{"formula": "RuPtP", "sg": "F-43m", "xc": "r2SCAN", "cell volume V [Å³]": 173.1, "number of formula units Z": 4}
{"formula": "NaCaCoH6", "sg": "F-43m", "xc": "r2SCAN", "cell volume V [Å³]": 334.8, "number of formula units Z": 4}
{"formula": "ZrTi3Si2Ge2", "sg": "Pm", "xc": "r2SCAN", "cell volume V [Å³]": 129.0, "number of formula units Z": 1}
{"formula": "Ca4InAuN2", "sg": "Amm2", "xc": "PBEsol", "cell volume V [Å³]": 325.8, "number of atoms in the cell": 16}
{"formula": "TiAg", "sg": "Pmma", "xc": "HSE06", "cell volume V [Å³]": 69.46, "number of formula units Z": 2, "volume per atom [Å³]": 17.37}
{"formula": "BaSr2O3", "sg": "Cmcm", "xc": "rigid-ion Morse (force field)", "cell volume V (Z = 4) [Å³]": 441.0}
{"formula": "CuMgBeAlS4", "sg": "P21/c", "xc": "r2SCAN", "cell volume V (32 atoms) [Å³]": 603.5, "volume per atom [Å³]": 18.86}
{"formula": "Ti4NiPt", "sg": "P4/mmm", "xc": "r2SCAN", "cell volume V (Z = 1) [Å³]": 91.18}